When the c-BN(001)–La2Ni3 interface is calculated with r2SCAN, the interface energy is 2.64 J/m².
When triclinic Ba2Co4O7Cl (space group P-1) is calculated with r2SCAN+U, the states at the Fermi level is 0.30 per eV per atom.
When rhombohedral Eu2SI2 (space group R-3m) is calculated with r2SCAN+rVV10, the quadrupole coupling size (S) is 1.95 MHz, the highest NQR line (S) is 0.973 MHz, the field gradient Vzz (I) is 4.68 ×10²¹ V/m², the field gradient's asymmetry (I) is 0.00, the quadrupole coupling size (I) is 77.8 MHz and the highest NQR line (I) is 23.3 MHz.
When Sc6MgSb2 (space group P-62m) is calculated with r2SCAN, the resistivity times mean free path along worst axis is 51.1 ×10⁻¹⁶ Ω m².
We ran r2SCAN on monoclinic Ca2V2O7(O2) (space group C2/c) and found that its calculated band gap is 2.61 eV.
When a H_{i} center in tetragonal niobium dioxide (space group I41/a) (growth conditions giving the lowest defect formation energy) is calculated with r2SCAN with HSE06 band edges, the formation energy with Fermi level at valence band top (charge +1) is 0.59 eV and the formation energy with Fermi level at valence band top (charge -1) is 2.71 eV.
When a Sb_{Te} center in tetragonal barium ditelluride (space group I4/mcm) is calculated with r2SCAN+rVV10 with HSE06 band edges, the zero phonon line (electron capture at charge 0) is 0.91 eV, the relaxation energy (electron capture at charge 0) is 0.29 eV, the mean phonon energy (electron capture at charge 0) is 12 meV, the lower bound on the Huang Rhys factor (electron capture at charge 0) is 24.3, the classical barrier to nonradiative capture (electron capture at charge 0) is 0.32 eV and the emission peak if radiative (electron capture at charge 0) is 0.61 eV.
We ran r2SCAN on monoclinic BaYF5 (space group C2/c) and found that its electron density of states mass is 0.64 m_e, its effective density of conduction states at 300 K is 1.3e+19 per cm³, its distance to the next conduction band is 1.38 eV, its hole mass is 1.3 m_e, its hole density of states mass is 14 m_e and its effective density of valence states at 300 K is 1.3e+21 per cm³.
We ran r2SCANh on orthorhombic BiAuO2 (space group Immm) and found that its volume is 17.8 Å³/atom.
When lanthanum tristannide (110) (Pm-3m) on an arsenic triselenide (010) (P21/c) substrate is calculated with r2SCAN+rVV10 (remark: this method failed a lab check: work of separation), the work of separation is 0.88 J/m².
We ran r2SCAN+SOC on cubic HfAu2Zn (space group Fm-3m) and found that its density of states within about 0.2 eV of the Fermi level is 0.399 states/eV per atom and its mean Fermi velocity is 7.407 10⁵ m/s.
When the germanium telluride (100) (Fm-3m)/tetraindium triselenide (010) (Pnnm) heterointerface is calculated with r2SCAN+rVV10 with HSE06 band edges, the valence offset (film less substrate) is 0.583 eV and the conduction offset (film less substrate) is 0.241 eV.
We ran r2SCAN on cubic CaPd3O4 (space group Pm-3n) and found that its elastic constant (C11) is 292 GPa, its elastic constant (C12) is 130 GPa and its elastic constant (C44) is 50.5 GPa.
When the (0 0 1) facet of monoclinic RhZn13 (space group C2/m) (terminated by half a layer of Zn, with Zn and 2 Zn beneath) is calculated with r2SCAN, the surface energy is 0.99 J/m2.
When monoclinic Li3BiMg2O6 (space group C2/m) is calculated with r2SCAN, the electrons per atom (filled shells, Bi 6s) is 0.9, the band centre from the valence band top (filled shells, Bi 6s) is -8.21 eV, the electrons per atom (filled shells, Bi 6p) is 1.2, the band centre from the valence band top (filled shells, Bi 6p) is -3.71 eV, the electrons per atom (filled shells, O 2p) is 5.2 and the band centre from the valence band top (filled shells, O 2p) is -1.58 eV.
We ran HISS on a Cl_{I} center in triclinic CsGeBrI2 (space group P1) (1-in-14 replacement) and found that its calculated widest gap near the Fermi level is 1.879 eV and its calculated gap between filled and empty levels is 1.879 eV.
When monoclinic AgSnO(AsO4) (space group C2/c) is calculated with r2SCAN, the electrons per atom (filled shells, Ag 4d) is 9.9, the band centre from the valence band top (filled shells, Ag 4d) is -1.20 eV, the electrons per atom (filled shells, Sn 5s) is 0.6, the band centre from the valence band top (filled shells, Sn 5s) is -7.96 eV, the electrons per atom (filled shells, Sn 5p) is 0.9 and the band centre from the valence band top (filled shells, Sn 5p) is -5.62 eV.
When orthorhombic Ba2PbF6 (space group Immm) (biaxially strained by +0.8% in the (010) plane) is calculated with DD-RSH-CAM, the calculated smallest direct gap is 9.327 eV.
We ran r2SCAN+U on tetragonal ZnCoGeO4 (space group P4122) and found that its rms displacement along one axis at 0 K (Zn) is 0.040 Å, its rms displacement along one axis at 0 K (Co) is 0.039 Å, its rms displacement along one axis at 0 K (Ge) is 0.033 Å and its rms displacement along one axis at 0 K (O) is 0.051 Å.
When L21 YAu2In is calculated with r2SCAN, the phonon energy below which half of the resistivity at 77 K lies is 4.6 meV.
We ran HISS on orthorhombic Y4NS3 (space group Cmmm) and found that its calculated band gap is 0.00 eV.
When La3Ir2In3 (space group P-62m) is calculated with r2SCAN, the permittivity at 633 nm (ε1) is -6.0 and the permittivity at 633 nm (ε2) is 22.
When orthorhombic Nb6Cr5Al (space group Immm) is calculated with r2SCAN, the shear modulus is 59.8 GPa, the Young's modulus is 159 GPa, the Poisson ratio is 0.33, the density is 7.73 g/cm³ and the hydrostatic bulk modulus is 158 GPa.
When Y3ScO6 (space group R3) is calculated with r2SCAN+rVV10, the bulk modulus is 157 GPa.
When cubic Laves phase cerium dialuminide is calculated with rVV10, the formation energy is -0.47 eV/atom. When it is measured, the formation enthalpy is -42 kcal/mol (298 K).
We ran HSE06+SOC on holes in Rb2MgH4 (space group Pnma) and found that its Seebeck coefficient at 300 K (doping 1e+18 per cm³) is 656 μV/K, its Seebeck coefficient at 300 K (doping 1e+19 per cm³) is 458 μV/K, its Seebeck coefficient at 300 K (doping 1e+20 per cm³) is 262 μV/K and its Seebeck coefficient at 300 K (doping 1e+21 per cm³) is 88 μV/K.
We ran r2SCAN on Ba17Ca12 (space group I-43m) and found that its calculated band gap is 0.00 eV.
When monoclinic AuPS2 (space group Pm) is calculated with HSE06, the calculated band gap is 1.44 eV.
When Cmcm Fe3Al2Si4(001) on P-3m1 La2O3(0001) is calculated with r2SCAN+rVV10 (remark: this method failed a lab check: work of separation), the work of separation is 1.80 J/m².
We ran PBEsol on Sc2AuIn (space group P4/mmm) and found that its bulk modulus is 92 GPa.
When orthorhombic MnMoTeO6 (space group P21212) is calculated with r2SCAN+U+rVV10 and HSE06, the highest polar longitudinal frequency is 980 cm-1.
When cubic TiAuGa (space group F-43m) (fixed HfAuGa cell) is calculated with PET-OMAD-S (machine-learned potential), the lowest optical phonon at the zone centre (negative if imaginary) is 157.7 cm⁻¹.